Simulation summary

With PET-OMAD-S (machine-learned potential), we obtain for In2Si5 (space group R-3m) a unit cell volume (hexagonal axes) of 397.5 Å³ and a number of formula units Z of 3.

Calculations on La3Cu2Zn4 (space group C2/m) with DFT (PBEsol) yield a unit cell volume of 374.9 Å³, a number of atoms in the cell of 18 and a volume per atom of 20.83 Å³.

With r2SCAN meta-GGA, we obtain for Sc2ReAg2 (space group I4/mmm) a unit cell volume of 181.0 Å³ and a number of formula units Z of 2.

Calculations on CaF<sub>2</sub> (space group P4/mmm) with r2SCAN meta-GGA yield a unit cell volume of 41.00 Å³ and a number of atoms in the cell of 3.